Calculations on Sm6Ni20As13 (P-6, No. 174) with r2SCAN+rVV10 (remark: 4f moments left out) yield a net magnetization of 0.00 μ_B/atom.
With r2SCAN+U, we obtain for CoTi(PO4)2 (P-1, No. 2) a net magnetization of 0.00 μ_B/atom.